First-principles data

According to a calculation of the electrons' pair interaction (RPA screening on LDA's bands, with Morel-Anderson retardation), rock-salt ScSe (space group Fm-3m) has a Coulomb pseudopotential μ* for a phonon energy of 25 meV of 0.11.